Task: estimate the r2SCAN+rVV10 result for monoclinic C3SbY2 (Cm).
Answer: net magnetic moment 0.00 μB/formula unit

Task: estimate the r2SCAN+U+rVV10 result for monoclinic BaCl8Fe2Rb (C2/m).
Answer: magnetic moment per formula unit 9.0 μB

Q: What does r2SCAN+rVV10 give for SrPdCu (Imma)?
A: The net moment is 0.00 μB/formula unit.

Task: estimate the DFT-r2SCAN result for orthorhombic BaCrN2 (Cmce).
Answer: magnetic moment 0.00 μB/formula unit

Task: estimate the DFT-r2SCAN result for Ba2SrPb2O7 (Cc).
Answer: net moment 0.00 μB per formula unit

Task: estimate the BEEF-vdW result for tetragonal CoHfInPd (P42/mmc) (remark: doubtful; another spin order may be lower).
Answer: total spin moment 0.70 μB per formula unit

Task: estimate the DFT-r2SCAN result for trigonal AlSiW (P3212).
Answer: net magnetic moment 0.00 μB/formula unit

Q: What does DFT-r2SCAN give for YPt2Be2 (I4/mmm)?
A: The magnetic moment per formula unit is 0.00 μB.

Task: estimate the DFT-PBE result for MoFe2B4 (Immm) (remark: other calculations of this phase find no net moment).
Answer: magnetic moment per formula unit 1.42 μB

Q: What does DFT (LDA) give for triclinic FeGe2SeTe2 (P1) (remark: not the ground state)?
A: The magnetic moment is 3.14 μB/formula unit.

Task: estimate the AM05 result for rhombohedral GaO3V (R-3) (remark: other calculations of this phase find no net moment).
Answer: magnetic moment 2.0 μB/formula unit

Task: estimate the DFT-PBEsol result for orthorhombic FeH4Li (Cmmm) (remark: another spin order may be lower).
Answer: net moment per formula unit 1.68 μB

Task: estimate the DFT-HSE06 result for hexagonal Co7Mo (P-6m2) (remark: doubtful: the run may have ended in a false, metastable or unconverged electronic or spin state; another spin order may be lower).
Answer: magnetic moment 13.94 μB per formula unit

Task: estimate the PBE+U result for K3FeNi2F9 (P63/mmc).
Answer: total magnetic moment 0.00 μB/formula unit

Q: What does rVV10 give for trigonal PtSe2Te2V (P-3m1) (remark: another spin order may be lower)?
A: The magnetic moment is 1.30 μB/formula unit.

Q: What does r2SCAN+U give for cubic MnO (manganese(II) oxide) (Pa-3)?
A: The total spin moment per formula unit is 0.00 μB.

Task: estimate the DFT-HSE06 result for HoCo3B2 (P6/mmm) (remark: doubtful: the cells may be in different spin or electronic states, so their differences needn't come from the stated change; other calculations of this phase find no net moment).
Answer: net moment 5.22 μB per formula unit

Q: What does optB86b-vdW give for Cs2MnI6 (Fm-3m)?
A: The magnetic moment is 3.06 μB per formula unit.

Task: estimate the DFT-HSE06 result for tetragonal CuGaTe4Zn2 (I-4).
Answer: magnetic moment per formula unit 0.00 μB

Q: What does LAK give for tetragonal SrRuO3 (SRO) (I4/mcm)?
A: The magnetic moment is 2.01 μB/formula unit.

Task: estimate the HSE06+D3 result for hexagonal boron nitride.
Answer: magnetic moment per formula unit 0.00 μB

Task: estimate the revTPSS result for hexagonal Ga4LaSr (P6/mmm).
Answer: magnetic moment 0.00 μB/formula unit

Task: estimate the r2SCAN+rVV10 result for tetragonal AgIn4NaPb (P4/mmm).
Answer: net magnetic moment per formula unit 0.00 μB

Q: What does DFT-r2SCAN give for rhombohedral B6Mn2Ti (R-3m) (remark: another spin order may be lower)?
A: The magnetic moment per formula unit is 5.66 μB.